Sr$_2$Ag$_2$ZrS$_5$ [C2/m, no. 12] | r2SCAN | unit cell volume: 451.0 Å³ | number of formula units Z: 2
MgCdSn$_8$Te$_{10}$ [P4/m, no. 83] | SOGGA | volume of the unit cell: 592.6 Å³ | number of formula units Z: 1
Sn$_5$Ge$_2$Si$_3$ [R3m, no. 160] | GFN1-xTB (tight binding) | conventional cell volume (hexagonal axes): 835.9 Å³ | number of formula units Z: 3 | volume per atom: 27.86 Å³
VCoP [P-62m, no. 189] | r2SCAN | unit-cell volume (9 atoms): 102.1 Å³ | volume per atom: 11.35 Å³